Within r2SCAN+U, Fe5Sr4BaO15 in P4/mmm is found to have a calculated E_g (insulating spin channel) of 1.08 eV.
ZnMn2Se4 in Fd-3m was studied in r2SCAN, where its calculated E_g (insulating spin channel) equals 0.83 eV.
CoAgCa2F8 in Cmmm was studied in r2SCAN+U, where its calculated E_g (insulating spin channel) equals 4.51 eV.
Within r2SCAN+U, GaNi2O4 in Fd-3m is found to have a calculated E_g (insulating spin channel) of 3.88 eV.